| formula | symmetry | theory | bulk modulus from hydrostatic compression [GPa] |
|---|---|---|---|
| orthorhombic RbO2 | Immm, #71 | r2SCAN, under hydrostatic pressure | 23.3 |